DFT results

We ran PBE+D3 on wurtzite GaN (biaxially strained by +1.6% in the (11-20) plane, cell otherwise fixed) and found that its calculated band gap is 1.53 eV. As measured, unstrained GaN (wurtzite, P63mc) has a band gap of 3.4 eV (at Γ).

When antiperovskite Sc3AlC in Pm-3m is calculated with rev-vdW-DF2, the volume is 18.1 Å³ per atom.

When Sr2GdPd4As4 in Pmmm is calculated with DFT-r2SCAN, the density is 7.63 g/cm³, the energy above competing phases is 32 meV/atom, the cohesive energy is 4.23 eV/atom and the states at Fermi level is 0.26 per eV per atom.

We ran r2SCAN, of the electrons alone, at long wavelengths on Pb2Ti3O8 in C2/m and found that its birefringence is 0.129 and its refractive index is 2.390.

When Rb2LiFeF6 in Fm-3m is calculated with DFT-r2SCAN, the largest atomic moment is 4.03 μB, the magnetisation is 0.00 T and the lead of parallel spins over the best other order is -2 meV per magnetic atom.

We ran DFT-r2SCAN on Fr3Bi2Cl9 in R3m and found that its electronic permittivity by r2SCAN is 3.24.

When Na2Te in Fm-3m (at 4.5 GPa) is calculated with DFT-PBEsol (remark: without LO-TO splitting), the highest zone-center phonon frequency is 200 cm⁻¹.

We ran r2SCAN+D4 on monoclinic GeAs in C2/m and found that its formation energy is -0.06 eV per atom.

When Zn2PdO3 in P4_2/mmc (temperature: 300) is calculated with Boltzmann equation in PET-MAD, on a structure that the potential relaxed and DFT didn't, the share of the lattice thermal conductivity that is tunnelling between modes at 300 K by the Boltzmann equation in a learned potential is 1 %, the share of the heat-carrying phonons' scattering that is by four-phonon collisions at 300 K by the Boltzmann equation in a learned potential is 11 % and the free path beyond which half of the heat is carried at 300 K by the Boltzmann equation in a learned potential is 49.2 nm.

We ran DFT-HSE06 on LiSr3NbN4 in Pnna and found that its calculated least direct gap is 2.93 eV.

We ran r2SCAN with spin-orbit coupling on KLiTe in P4/nmm and found that its valley splitting of the valence edge in r2SCAN is 0.000 meV.

We ran DFT-PBE on MnFeCoNi in F-43m and found that its density is 7.97 g/cm³, its energy above competing phases is 119 meV/atom, its cohesive energy is 4.64 eV/atom and its states at Fermi level is 1.17 per eV per atom.

When KCu2P in R-3m is calculated with DFT-r2SCAN, the density is 3.32 g/cm³, the energy above competing phases is 78 meV/atom and the cohesive energy is 3.25 eV/atom.

We ran r2SCAN, averaged at 300 K on PTeI in P3m1 and found that its mean hole mass is 0.47 mₑ.

We ran an optimally tuned hybrid on hexagonal Na3P in P63/mmc and found that its calculated band gap is 1.54 eV.

When NiCr2Se2S2 in Imma is calculated with DFT-r2SCAN, the volume is 18.3 Å³ per atom.

When LiB6S3 in C2/m is calculated with DFT-PBE, the calculated least direct gap is 1.70 eV.

When NaAu(IO3)4 in P1 is calculated with DFT-PBE, the net magnetic moment is 0.00 μB per atom.

When Li4Ni3FeO8 in P-1 is calculated with r2SCAN+U, the largest atomic moment is 3.96 μB, the magnetisation is 0.00 T and the lead of parallel spins over the best other order is -3 meV per magnetic atom.

When Zr5TiNi3 in Fmmm is calculated with DFT-r2SCAN, the density is 7.09 g/cm³, the energy above competing phases is 21 meV/atom, the cohesive energy is 5.52 eV/atom and the states at Fermi level is 0.88 per eV per atom.

When BaCdTe2 in Pnma is calculated with DFT-r2SCAN, the net magnetic moment is 0.00 μB per atom.

We ran DFT-r2SCAN on ScCuC in Pnma and found that its density is 5.87 g/cm³, its energy above competing phases is 218 meV/atom, its cohesive energy is 5.37 eV/atom and its states at Fermi level is 0.04 per eV per atom.

We ran DFT-r2SCAN on Co in P-3m1 and found that its density is 9.11 g/cm³, its energy above competing phases is 23 meV/atom, its cohesive energy is 4.71 eV/atom and its states at Fermi level is 0.81 per eV per atom. In experiments on Co (P63/mmc), the cohesive energy is 426 kJ/mol. In experiments on Co (α, hexagonal, P63/mmc), the density is 8.9 g/cm³.

When Cu3NbSe4 in P-43m (on the lattice of Cu3NbS4) is calculated with DFT-PBEsol, the static dielectric constant is 9.3.

When Ba3BPO3 in P63/mmc (-1% biaxial strain in the (0001) plane) is calculated with DFT-r2SCAN, the calculated band gap is 1.80 eV.

We ran MACE-MPA-0 (machine-learned potential) on ScInN2 in P3m1 (ε_biax = +1.2% in the (0001) plane) and found that its energy relative to the unstrained cell is 2.731 meV/atom and its mean in-plane stress, positive in tension is 2.330 GPa.

We ran DFT-PBEsol on ScNi2Sn in Fm-3m (on the lattice of ScPd2Sn) and found that its density of states within about 0.2 eV of the Fermi level is 0.723 states/eV per atom, its mean Fermi velocity is 3.678 10⁵ m/s and its largest spin moment on one atom is 0.000 μB.

When InAlPAs in Pmm2 (ε_biax = -0.5% in the (001) plane) is calculated with DFT-PBEsol, the lattice constant a is 4.045 Å, the lattice constant b is 4.071 Å, the lattice constant c is 5.800 Å, the density is 4.306 g/cm³, the mean distance to the nearest neighbour is 2.446 Å and the shortest distance from Al to its first shell of neighbours is 2.395 Å.

We ran PET-OMat-S+D3(BJ) (machine-learned potential) on CdCl2-type CdBr2 in R-3m (ε_biax = +2.4% in the (0001) plane) and found that its volume is 30.0 Å³ per atom.

We ran phonons alone in PBEsol, with the spins held in order, at 300 K on Heusler Co2MnSi in Fm-3m and found that its phonon-limited resistivity at 300 K is 10.57 μΩ cm and its phonon-limited mean free path of electrons at 300 K is 12.8 nm. Measurements on it find a resistivity of 21.7 μΩ cm (full-Heusler, 300 K, given as conductivity).

We ran DFT-HSE06 on LiEuBi in Pnma and found that its calculated band gap is 0.26 eV.

We ran DFT-PBE on KPd3ZnS2 in R-3m and found that its volume is 24.1 Å³ per atom.